Crystal & Theory & Remark & ion-clamped inverse interfacial capacitance Ci⁻¹ [m²/F] & Extra SiO₂-equivalent thickness with electronic screening only [Å] \\
\hline
Fm-3m HfO2(111), distorted by relaxation, on P63/mmc Co(0001) & r2SCAN+rVV10 & an idealized interface; this method failed its lab check & -0.6 & -0.2 \\